Calculated properties

r2SCAN+rVV10 with HSE06 band edges gives P on S's site in BS2 [P21/c] (site 4e at 0.39 0.74 0.78) a zero-phonon line for hole capture in charge state -1 of 2.04 eV, a relaxation energy for hole capture in charge state -1 of 0.16 eV, a ⟨ħω⟩ (h⁺ capture, initial q = -1) of 84 meV, a lower bound on the electron–phonon coupling strength (Huang–Rhys S) for hole capture at defect charge -1 of 1.9, a ΔEb (classical, nonradiative hole capture, q = -1) of 5.61 eV and an emission peak energy for radiative hole capture in charge state -1 of 1.88 eV. r²SCAN predicts that Sr3Au2Ga9 [Immm] has a ΔEf of -0.48 eV per atom. r²SCAN predicts that tetragonal intermetallic ScRhCu2 [I4/mmm] has a shortest Cu–Cu distance of 2.60 angstrom and a minimum Sc–Rh interatomic distance of 2.60 angstrom. r²SCAN gives the (110) surface of U2Co2Al [P4/mbm] (ending in half a plane of Co over U and, on the other side, ending in half a plane of Co over U2Co2) a mean surface energy γ of 1.70 J/m2 and a half the trace of the mean surface stress tensor (tensile positive) of 1.4 N/m. r²SCAN gives monoclinic ThZr2F12 (thorium zirconium fluoride) [C2/m] an E_above_hull of 1 meV per atom, a cohesive energy Ec of 6.04 eV per atom, a density of 5.18 g/cc and a ΔHf (incl. SOC) of -4.184 eV per atom. r2SCAN + SOC predicts that trigonal InGeS3 [P-31m] has an intrinsic Seebeck coefficient along the a axis at 900 K of -655 μV/K and a Seebeck coefficient Sc of the undoped material at 900 K of -313 μV/K. r²SCAN predicts that orthorhombic YWB4 (yttrium tungsten boride) [Pbam] has an average linear TEC at T = 1000 K of 7.3 ppm/°C and an average linear TEC at T = 1300 K of 7.4 ppm/°C. GGA-PBEsol predicts that Ge5SSe3Te [R3m] (remark: without LO-TO splitting) has a top zone-centre optical mode of 236 cm^-1.